First-principles data

Task: estimate the r2SCAN result for Ta₄NiCu₃Al₄ [Amm2] (at a pressure of 10 GPa).
Answer: near-Fermi-level density of states (DOS, window half-width ≈ 0.4 eV) 0.696 states/eV per atom

Task: estimate the LDA result for VWN [Imma].
Answer: near-Fermi-level density of states (DOS, window half-width ≈ 0.2 eV) 0.460 states/eV per atom

Q: What does r²SCAN with HSE06 band edges give for Cr on Bi's site in YBiO4 [P2/c] (remark: further charges may be stable)?
A: The (+1/0) CTL above the VBM is 2.10 eV and the (+1/0) CTL below the CBM is 0.06 eV.

Q: What does r²SCAN+U give for PdCr₂O₆ [Pnnm] (for T = 300 K)?
A: The phonon frequency below which 50% of the heat is carried for a grain size of 100 nm is 128 cm-1 and the phonon frequency below which 90% of the heat is carried for a grain size of 100 nm is 278 cm-1.

Task: estimate the r²SCAN+rVV10 result for P₄O₉ [P2₁/m].
Answer: magnetization M 0.0 μB/atom

Q: What does r²SCAN+rVV10 give for the Ba₅Pd₄Cu₄ (010) surface [Immm]?
A: The work function φ is 2.1 eV.

Task: estimate the r²SCAN+rVV10 result for C₁₁H₁₉NO₅ [P2₁].
Answer: ⟨q_Bader⟩(C) 0.54 e, ⟨q_Bader⟩(H) 0.07 e, ⟨q_Bader⟩(O) -1.21 e and ⟨q_Bader⟩(N) -1.26 e

Task: estimate the HSE06 result for SnSe [Fmm2] (at a pressure of 2 GPa).
Answer: near-Fermi-level density of states (DOS, window half-width ≈ 0.2 eV) 0.045 states/eV per atom

Task: estimate the r2SCAN result for Zr3Fe7ZnAl [R3m].
Answer: DOS(E_F) 0.46 per eV per atom

Q: What does r2SCAN give for ThZrTiO₆ [Cm] (-1.6% [100] uniaxial strain)?
A: The atomic volume is 14 Å³/atom.

Task: estimate the r2SCAN result for ScZr₃Pt₂ [Pmc2₁].
Answer: ⟨q_Bader⟩(Sc) 1.53 e, ⟨q_Bader⟩(Zr) 1.45 e and ⟨q_Bader⟩(Pt) -2.94 e

Task: estimate the HSE06 result for SrAuPdSi2 [I-4m2].
Answer: formation energy from the elements -0.6 eV per atom

Task: estimate the r²SCAN+U result for a chemically disordered alloy of GdVₓGa₁₋ₓO₃ (x = 0.875) [Pnma].
Answer: atomic volume 11 Å³/atom

Q: What does PBEsol give for HfMnRuRh [F4̄3m] (remark: without LO-TO splitting)?
A: The highest-frequency Γ mode without LO–TO splitting is 201 cm-1.

Q: What does r2SCAN give for CsHg3F9 [P6/mmm]?
A: The free-carrier plasma frequency is 2.83 eV, the root-mean-square Fermi velocity is 4.38 ×10⁵ m/s, the ρ_0λ product is 27.5 ×10⁻¹⁶ Ω m², the minimum plasma energy ħω_p is 2.42 eV, the maximum Drude plasma frequency is 3.49 eV and the product of resistivity and electron mean free path along the most favourable axis is 19.7 ×10⁻¹⁶ Ω m².

Task: estimate the r2SCAN result for Mg4InSn5 [P4/mmm].
Answer: average atomic basin volume of magnesium from Bader analysis 8.0 Å3, average atomic basin volume of indium from Bader analysis 26.3 Å3 and average atomic basin volume of tin from Bader analysis 37.0 Å3

Q: What does HSE06 give for PbCd₂S₃ [P3m1]?
A: The unit-cell edge length a is 4.209 Å, the unit-cell parameter c is 11.16 Å, the ρ is 5.122 g/cm3 and the average nearest-neighbor distance is 2.597 Å.

Q: What does r2SCAN give for Cu3PSe2S2 [P-421m]?
A: The shear modulus is 33 GPa and the tensile modulus is 86 GPa.

Task: estimate the r2SCAN result for BaBiAlO₄ [P2₁/m] (for T = 300 K).
Answer: lattice contribution to the thermal conductivity parallel to a 0.93 W m-1 K-1, lattice contribution to the b-axis thermal conductivity 1.5 W m-1 K-1 and c-axis lattice thermal conductivity 1.1 W m-1 K-1

Task: estimate the r2SCAN result for Cu substituting for Al (site 2 of 2) in rhombohedral Al4C3 [R-3m] (1 in 16) (remark: doubtful: the moment doesn't fit the electron count, so bands are partly filled on this k-mesh).
Answer: calculated widest band gap in the vicinity of the Fermi level 2.105 eV and calculated ε(lowest unoccupied) − ε(highest occupied) 0.000 eV
In experiments on undoped Al4C3 (R-3m), the band gap is 3.0 eV (approximate value).

Task: estimate the r2SCAN result for Nb₃Ni₅Sb₅ [C2].
Answer: elastic tensor component C44 71.0 GPa, elastic tensor component C55 58.5 GPa, elastic tensor component C66 67.1 GPa, elastic tensor component C15 8.5 GPa, elastic tensor component C25 2.4 GPa and elastic tensor component C35 0.6 GPa

Task: estimate the r2SCAN result for Cs₃ThF₇ [Cm].
Answer: nearest-neighbour Th–F distance 2.29 Å and nearest-neighbour Cs–F distance 2.93 Å

Q: What does r2SCAN give for Li₄CaAs₂ [R3̄m]?
A: The ⟨q_Bader⟩(Li) is 0.85 e, the ⟨q_Bader⟩(Ca) is 1.43 e and the ⟨q_Bader⟩(As) is -2.42 e.

Task: estimate the r2SCAN result for Ta₅Ga₂Si [I4/mcm].
Answer: imaginary part of the dielectric constant due to interband transitions at 0.5 eV 51, imaginary part of the dielectric constant due to interband transitions at 0.75 eV 32, imaginary part of the dielectric constant due to interband transitions at 1 eV 29, imaginary part of the dielectric constant due to interband transitions at 1.25 eV 33, imaginary part of the dielectric constant due to interband transitions at 1.5 eV 29 and imaginary part of the dielectric constant due to interband transitions at 2 eV 19